{"formula": "amorphous Ge87Si13 oxide", "xc": "r2SCAN with HSE06's shift", "remark": "a learned potential made the glass", "calculated E_Tauc [eV]": 5.153, "refractive index at 633 nm": 1.606}
{"formula": "Ge1 O6 Pd1 Te1", "sg": "P-31c, #163", "xc": "r2SCAN shifted to the HSE06 gap", "refractive index perpendicular to the c axis at 589 nm": 2.20, "index of refraction along c at a wavelength of 589 nm": 2.24}
{"formula": "Ba1 Ca1 Ge1 S4", "sg": "P21/m, #11", "case": "-2% [100] uniaxial strain", "xc": "GGA-PBEsol", "electron effective mass [m_e]": 0.73}
{"formula": "intermetallic Ti3Zn2Ga", "sg": "Cmmm, #65", "xc": "r²SCAN", "worst-axis ρ0λ [×10⁻¹⁶ Ω m²]": 23.4}
{"formula": "scandium aluminate (ScAlO3)", "case": "(010)-cut slab, thickness t ≈ 8 Å (ordered-cell indices), Ga substitution at the outermost Sc sites", "xc": "HISS+SOC", "calculated smallest valence-to-conduction band gap at the same k-point [eV]": 5.628}
{"formula": "MgZn2S3 (magnesium zinc sulfide)", "sg": "Imm2, #44", "case": "point defect V_S, crystallographic site 4d, (x, y, z) = (0, 0.17, 0.26)", "xc": "r2SCAN with HSE06 band edges", "(0/2+) transition level above the valence band [eV]": 1.90, "(0/2+) transition level below the conduction band [eV]": 1.79, "(1−/0) acceptor level above the valence band [eV]": 3.27, "(1−/0) acceptor level below the conduction band [eV]": 0.43, "(2−/1−) double acceptor level above the valence band [eV]": 3.50, "(2−/1−) double acceptor level below the conduction band [eV]": 0.20}
{"formula": "C11H8IN3O", "sg": "P-1, #2", "xc": "r2SCAN+rVV10", "conduction-band density-of-states effective mass [m_e]": 10, "conduction-band effective DOS at 300 K [cm⁻³]": 8e+20, "E_CB2 − E_CB1 [eV]": 0.03, "effective mass of holes [m_e]": 2.8, "hole DOS effective mass [m_e]": 8.0, "VB effective density of states at 300 K [cm⁻³]": 5.7e+20}
{"formula": "MgAl2Te4 (magnesium aluminum telluride)", "sg": "P4/nbm, #125", "xc": "optPBE-vdW", "wavenumber of the lowest-lying optical phonon at the Brillouin zone centre (negative if imaginary) [cm-1]": -96.53}